At the PBEsol level, orthorhombic PtIrSr2CN (space group F222, No. 22) shows an aggregate shear-wave velocity V_S of 2.384 km/s and a θ_D from elastic constants of 298.4 K.

According to MACE-MPA-0 (machine-learned potential), orthorhombic CuRuCaSi2 (space group F222, No. 22) (F222-ordered) has an aggregate shear-wave velocity V_S of 3.127 km/s and a θ_D from elastic constants of 405.2 K.

At the PBEsol level, orthorhombic CdZn2Te3 (space group Cmc2_1, No. 36) shows an aggregate shear-wave velocity V_S of 1.841 km/s and a θ_D from elastic constants of 197.8 K.

At the PBEsol level, Pt2IBr3 (space group P1) shows an aggregate shear-wave velocity V_S of 0.958 km/s and a θ_D from elastic constants of 103.3 K.